First-principles data

Crystal & Space group & Functional & Result \\
\hline
Al5In2As4P3 & R3m, no. 160 & DFT (r2SCAN) & cell volume V (hexagonal axes, 42 atoms) 978.3 Å³; volume per atom 23.29 Å³ \\
calcite CaCO3 & R-3c & DFT (PBEsol) & cell volume V (hexagonal axes) 366.0 Å³; number of formula units Z 6 \\
Ba2SiGeO6 & P21, no. 4 & MACE-MPA-0 (machine-learned potential) & cell volume V (20 atoms) 346.2 Å³; volume per atom 17.31 Å³ \\
CuAu-ordered AlGaN2 & - & DFT (PBEsol) & cell volume V 43.70 Å³; number of formula units Z 1; volume per atom 10.92 Å³ \\
RbAgTiF6 & P312 & r2SCAN+D3(BJ)-ATM & cell volume V (Z = 1) 165.2 Å³; volume per atom 18.35 Å³ \\
lithium tetraiodogallate (LiGaI4) & P21/c, no. 14 & r2SCAN+rVV10 & cell volume V 861.6 Å³; number of atoms in the cell 24 \\
Mg6Ga5Bi & Cmmm & DFT (r2SCAN) & cell volume V (Z = 2) 478.3 Å³; volume per atom 19.93 Å³ \\
Y3Ba7C2 & Cmmm, no. 65 & DFT (PBEsol) & cell volume V (24 atoms) 918.0 Å³ \\
BiSb2As & Pmn21, no. 31 & r2SCAN+rVV10 & cell volume V (8 atoms) 233.4 Å³ \\
CaAl2Si2-type BaCd2As2 & P-3m1 & PET-OMat-S (machine-learned potential) & cell volume V 142.3 Å³; number of formula units Z 1 \\
B1 zinc oxide & - & DFT (LDA) & cell volume V (Z = 4) 74.98 Å³; volume per atom 9.372 Å³ \\
Ag2PdLa & R3m, no. 160 & optB88-vdW & cell volume V (hexagonal axes, 12 atoms) 269.9 Å³ \\
CoRu2Mo & P-6m2, no. 187 & revPBE & cell volume V (Z = 1) 55.37 Å³ \\
Ti2NbHfO8 & Cmm2, no. 35 & DFT (PBEsol) & cell volume V 269.2 Å³; number of atoms in the cell 24 \\
PtIrSi2 & P21/m, no. 11 & DFT (PBEsol) & cell volume V 116.1 Å³; number of atoms in the cell 8; volume per atom 14.52 Å³ \\
silicon carbide (SiC) & C2/m, no. 12 & DFT (r2SCAN) & cell volume V 173.1 Å³; number of formula units Z 8; volume per atom 10.82 Å³ \\
SnZrBa2O6 & I4/m, no. 87 & mBEEF & cell volume V (Z = 2) 290.9 Å³ \\
Co3Pb2 & R-3m & DFT (LDA) & cell volume V (hexagonal axes) 467.7 Å³; number of atoms in the cell 30; volume per atom 15.59 Å³ \\
Al5P3As2 & I-4m2, no. 119 & DFT (PBEsol) & cell volume V 427.5 Å³; number of formula units Z 2 \\
Ge5Si & P3m1, no. 156 & DFT (PBEsol) & cell volume V 134.6 Å³; number of atoms in the cell 6 \\
SiGe & P-3m1, no. 164 & GFN1-xTB (tight binding) & cell volume V (12 atoms) 277.0 Å³ \\
GaSc2Y3N6 & Cmmm, no. 65 & DFT (r2SCAN) & cell volume V (24 atoms) 311.7 Å³ \\
rubidium superoxide (RbO2) & I4/mmm, no. 139 & MACE-MPA-0 (machine-learned potential) & cell volume V (6 atoms) 125.8 Å³ \\
LiRbTe & P4/nmm, no. 129 & PET-OMat-S (machine-learned potential) & cell volume V (6 atoms) 197.8 Å³ \\